{"formula": "Br₂Sb₂SeTe", "sg": "Pm", "xc": "optB86b-vdW", "ΔE_mix vs. P3m1 SbTeBr and P3m1 SbSeBr [meV/atom]": 3.922}